First-principles data

With r²SCAN, we obtain for CuAgK$_{2}$F$_{6}$ (P4/mmm, #123) a unit-cell volume of 146.7 Å³ and a number of atoms in the cell of 10.
With r²SCAN, we obtain for Mg2Ti3Pd17Au6 (R-3m) a unit cell volume (hexagonal axes) of 1300 Å³, a number of atoms in the cell of 84 and a volume per atom of 15.48 Å³.